Calculated properties

LiLaNdSbO₆ (space group P1̄, #2)
functional: r²SCAN
remark: 4f moments left out
total spin moment: 0.00 μB per formula unit

copper(II) arsenate (space group P1̄, #2)
functional: r²SCAN+U
net magnetic moment: 0.00 μB/formula unit

Tl₃WBr₆ (space group P2₁/c, #14)
functional: r²SCAN+U+rVV10
magnetic moment per formula unit: 0.00 μB

ZrNi₂ZnSb₂ (space group I4̄2d, #122)
functional: PBE
magnetic moment: 0.00 μB/formula unit

YFe2S3 (space group P-3m1)
functional: r²SCAN
remark: not the ground state
total magnetic moment per formula unit: 7.00 μB

DyY₂Ni (space group Pnma, #62)
functional: r²SCAN
remark: 4f moments left out
total magnetic moment: 0.67 μB/formula unit

Zr₃Co₆AlIn₂ (space group Immm, #71)
functional: HSE06
remark: another spin order may be lower
total magnetic moment: 9.29 μB per formula unit

LiCa₂Pd (space group Fm3̄m, #225)
functional: PBE
magnetic moment: 0.00 μB/formula unit

V₂CrS₄Se₂ (space group P3m1, #156)
functional: r²SCAN+rVV10
remark: another spin order may be lower
magnetic moment: 3.82 μB per formula unit

Mn₂ZrSnO₆ (space group R3, #146)
functional: PBE
M_tot: 0.00 μB per formula unit

Ra₂TiTcO₆ (space group Amm2, #38)
functional: r²SCAN
magnetic moment per formula unit: 0.00 μB

Ho₅Ir₄Si₁₀ (space group P4/mbm, #127)
functional: r²SCAN
remark: 4f moments left out
net magnetic moment: 0.00 μB per formula unit

Na₄RuO₄ (space group I4/m, #87)
functional: r²SCAN
remark: the magnetic order is undecided
magnetic moment per formula unit: 2.00 μB

Cu₂MgO₄ (space group C2/c, #15)
functional: LDA
magnetic moment per formula unit: 0.00 μB

Rb₂MnCl₅Br (space group I4mm, #107)
functional: r²SCAN
remark: other calculations of this phase find no net moment
magnetic moment: 3.00 μB/formula unit

CsLiNi₆Sb₂O₁₂ (space group C2/m, #12)
functional: r²SCAN+U
remark: the magnetic order is undecided
M_tot: 4.00 μB per formula unit